Computed values

## Gd11Ni4In9 [Cmmm, no. 65]
r2SCAN results
mean Bader basin volume (Gd): 20.0 Å³
mean Bader basin volume (Ni): 20.8 Å³
mean Bader basin volume (In): 30.7 Å³

## Mg5Ir2 [P6_3/mmc, no. 194]
r2SCAN results
width of hyperbolic range: 0.00 eV
mean interband ε2 from 800 to 2500 nm: 37

## La4Pt2O [I4/mmm]
r2SCAN results
volume: 26 Å³/atom

## YAu/ZnTe(110)
r2SCAN with HSE06 band edges results
remark: this method failed its lab check
electron barrier: 0.64 eV
hole barrier: 1.32 eV

## Cs2Al2As2O7 [Imm2, no. 44], (010) facet, Cs2O termination above AlO, from the bulk band edges
r2SCAN results
surface electron affinity: -0.1 eV

## TiPt3Al2 [Pmmm]
r2SCAN results
net moment: 0.0 μB/atom

## Nb5Cu [P4/mmm, no. 123]
r2SCAN results
reflectance (450 nm): 57 %
reflectance (550 nm): 59 %
reflectance (633 nm): 64 %
reflectance (650 nm): 65 %

## Pt2PdGa [Fmmm, no. 69]
r2SCAN results
mean Bader basin volume (Pt): 17.3 Å³
mean Bader basin volume (Pd): 14.6 Å³
mean Bader basin volume (Ga): 10.3 Å³